[r²SCAN] BaSrTa₂O₇ [Immm, No. 71]: high-frequency relative permittivity = 4.28, ionic dielectric constant = 43.4, refractive index = 2.07, birefringence Δn = 0.073, sub-gap reflectivity R = 0.121, α_e = 19.8 Å³ per formula unit
[HSE] YNb₃(PO₄)₆ [R3, No. 146]: high-frequency relative permittivity = 3.04, refractive index = 1.74, birefringence Δn = 0.034, sub-gap reflectivity R = 0.073, α_e = 48.1 Å³ per formula unit
[r²SCAN] Ba₄Nb₂O₉ [P6₃/m, No. 176]: high-frequency relative permittivity = 3.75, ionic dielectric constant = 14.2, refractive index = 1.94, birefringence Δn = 0.111, sub-gap reflectivity R = 0.102, α_e = 30.4 Å³ per formula unit
[r2SCAN+rVV10 and HSE06] CuZn(OH)₃Cl [P2₁/m, No. 11]: high-frequency relative permittivity = 3.02, ionic dielectric constant = 3.81, refractive index = 1.74, birefringence Δn = 0.042, sub-gap reflectivity R = 0.073, α_e = 9.40 Å³ per formula unit
[HSE] CaSn2S3 [I4/mmm]: high-frequency relative permittivity = 15.6, refractive index = 3.95, birefringence Δn = 0.971, sub-gap reflectivity R = 0.355, α_e = 28.8 Å³ per formula unit
[HSE] Mn2(PO4)(P2O7) [P-1]: high-frequency relative permittivity = 3.65, refractive index = 1.91, birefringence Δn = 0.204, sub-gap reflectivity R = 0.098, α_e = 21.4 Å³ per formula unit
[HSE] Ni6PdO8 [Fm-3m]: high-frequency relative permittivity = 5.20, refractive index = 2.28, birefringence Δn = 0.000, sub-gap reflectivity R = 0.152, α_e = 20.6 Å³ per formula unit
[r2SCAN+rVV10 and PBEsol+U] Rb₂PuCl₅ [Pnma, No. 62]: high-frequency relative permittivity = 3.12, refractive index = 1.77, sub-gap reflectivity R = 0.077, α_e = 22.9 Å³ per formula unit
[r2SCAN and HSE06] La₃Re₂O₁₀ [C2/m, No. 12]: high-frequency relative permittivity = 5.53, ionic dielectric constant = 18.9, refractive index = 2.35, birefringence Δn = 0.472, sub-gap reflectivity R = 0.163, α_e = 28.8 Å³ per formula unit
[r²SCAN] AgBiMo₄O₁₄ [I4, No. 79] (remark: has imaginary modes): high-frequency relative permittivity = 3.93, ionic dielectric constant = 14.5, refractive index = 1.98, birefringence Δn = 0.113, sub-gap reflectivity R = 0.108, α_e = 38.9 Å³ per formula unit
[PBEsol+U] perovskite YRuO₃: high-frequency relative permittivity = 7.24, ionic dielectric constant = 9.23, refractive index = 2.69, birefringence Δn = 0.053, sub-gap reflectivity R = 0.210, α_e = 9.12 Å³ per formula unit
[r2SCAN+U and HSE06] CaVSi₂O₇ [C2, No. 5]: high-frequency relative permittivity = 3.59, ionic dielectric constant = 9.48, refractive index = 1.89, birefringence Δn = 0.067, sub-gap reflectivity R = 0.095, α_e = 13.6 Å³ per formula unit
[HSE] Ba2LaBiO6 [C2/m]: high-frequency relative permittivity = 4.15, refractive index = 2.04, birefringence Δn = 0.021, sub-gap reflectivity R = 0.117, α_e = 20.8 Å³ per formula unit
[r²SCAN] La₂HfSe₅ [Pnma, No. 62]: high-frequency relative permittivity = 9.29, ionic dielectric constant = 12.6, refractive index = 3.05, birefringence Δn = 0.113, sub-gap reflectivity R = 0.256, α_e = 35.1 Å³ per formula unit
[HSE] chromium(II) iodide [C2/m, No. 12]: high-frequency relative permittivity = 4.58, refractive index = 2.14, birefringence Δn = 0.295, sub-gap reflectivity R = 0.132, α_e = 13.2 Å³ per formula unit
[HSE] CaCr(PO₄)₂ [C2/m, No. 12]: high-frequency relative permittivity = 3.80, refractive index = 1.95, birefringence Δn = 0.362, sub-gap reflectivity R = 0.104, α_e = 16.2 Å³ per formula unit
[r²SCAN] Zn₄OS₃ [P-43m, No. 215]: high-frequency relative permittivity = 5.38, ionic dielectric constant = 4.06, refractive index = 2.32, birefringence Δn = 0.000, sub-gap reflectivity R = 0.158, α_e = 19.7 Å³ per formula unit
[r2SCAN+U and HSE06] Na3Fe(PO4)2 [C2/c]: high-frequency relative permittivity = 2.90, ionic dielectric constant = 7.88, refractive index = 1.70, birefringence Δn = 0.095, sub-gap reflectivity R = 0.067, α_e = 14.6 Å³ per formula unit
[HSE] calcium thioaluminate [Fddd, No. 70]: high-frequency relative permittivity = 4.46, refractive index = 2.11, birefringence Δn = 0.117, sub-gap reflectivity R = 0.128, α_e = 19.6 Å³ per formula unit
[r2SCAN+U and HSE06] MnTaMoO₆ [P4₂nm, No. 102]: high-frequency relative permittivity = 6.22, ionic dielectric constant = 54.2, refractive index = 2.49, birefringence Δn = 0.101, sub-gap reflectivity R = 0.183, α_e = 15.8 Å³ per formula unit
[HSE] RbH₃P₂O₆ [P-1, No. 2]: high-frequency relative permittivity = 2.32, refractive index = 1.52, birefringence Δn = 0.027, sub-gap reflectivity R = 0.043, α_e = 11.6 Å³ per formula unit
[HSE] pyrochlore cadmium pyroniobate: high-frequency relative permittivity = 5.23, lowest zone-centre optical mode frequency = -123 1/cm, maximum phonon frequency ω_max at Γ (with NAC) = 906 1/cm
[r²SCAN] calcium metasilicate [Imma, No. 74]: high-frequency relative permittivity = 3.55, ionic dielectric constant = 15.1, refractive index = 1.88, birefringence Δn = 0.006, sub-gap reflectivity R = 0.094, α_e = 5.00 Å³ per formula unit [measured: CaSiO3 (wollastonite, P-1): refractive index 1.632 (at 589 nm, single listed value), size of the birefringence 0.014 (at 589 nm, gamma minus alpha)]
[HSE] rubidium tetrabromoaurate [P2₁/c, No. 14]: high-frequency relative permittivity = 3.93, refractive index = 1.98, birefringence Δn = 0.202, sub-gap reflectivity R = 0.108, α_e = 23.1 Å³ per formula unit [measured: RbAuBr4 (phase not stated): refractive index 1.968 (at 589 nm, least principal value)]